Compound	Space group	System	Method	Remark	Result
rhombohedral KLi6TaO6	R-3m	hole-type charge carriers	r2SCAN+SOC	-	Seebeck coefficient at 300 K and a carrier concentration of 1e+18 cm⁻³ 591 uV/K; Seebeck coefficient at 300 K and a carrier concentration of 1e+19 cm⁻³ 394 uV/K; Seebeck coefficient at 300 K and a carrier concentration of 1e+20 cm⁻³ 204 uV/K; Seebeck coefficient at 300 K and a carrier concentration of 1e+21 cm⁻³ 78 uV/K
tetragonal Li13Cr3Mn2Si10HF10	P4mm	-	r²SCAN	-	theoretical E_gap 0.19 eV
monoclinic cobalt metagermanate (001)	-	O-terminated, with O, O and Ge beneath	r2SCAN+U	-	outward relaxation of surface O atoms relative to the slab center -0.23 Å
triclinic Ti13S24	P-1	-	r²SCAN	-	elastic constant C44 45.4 GPa; elastic constant C55 41.9 GPa; elastic constant C66 43.1 GPa; elastic constant C14 -5.2 GPa; elastic constant C15 15.2 GPa; elastic constant C16 -22.0 GPa
orthorhombic CsEr2Cu3Se5	Cmcm	-	r²SCAN	has imaginary modes	softest phonon mode frequency (negative if unstable) -44 cm⁻¹; highest lattice vibrational frequency 235 cm⁻¹; ωLO,max at Γ 235 cm⁻¹
Pd5Cu2Ag5	C2/m	-	r²SCAN	-	maximum ρλ over the transport axes 13.1 ×10⁻¹⁶ Ω m²
tetragonal LaSi2Sb	P4/mmm	-	r²SCAN	-	lattice parameter a 4.632 Å; cell parameter along the c axis 4.257 Å; density ρ 5.760 g/cm³; average nearest-neighbor distance 3.146 Å; mean Si–neighbor distance (12 nearest neighbors) 3.189 Å
tetragonal AlPSe4 (001)	P-42c	terminated by 2 Se, with AlP beneath	r2SCAN+rVV10	-	outward relaxation of surface Se atoms relative to the slab center 0.02 Å
orthorhombic KLi2As	Pmmn	-	r2SCAN shifted to the HSE06 gap	-	theoretical energy difference ΔE (absorption onset minus band gap) 0.54 eV; photon energy at which the direct absorption coefficient reaches 10 μm⁻¹ 2.72 eV; direct absorption coefficient at 589 nm 2.5 per μm; ideal solar cell efficiency for a 0.5 μm thick absorber with direct absorption only 22.4 %
ScPd14Cu	P4/mmm	-	r²SCAN	-	volume per atom 14.9 A^3/atom
tetragonal Hf4TiZn	P4/mmm	-	r²SCAN	-	magnitude of the spin contribution to the titanium magnetic moment in the presence of SOC 1.22 μ_B
Zr2RuSi2	Immm	-0.5% uniaxial strain along [001]	r²SCAN	-	longest Si–neighbour distance in the first coordination sphere 2.417 Å; average transverse strain 0.099 %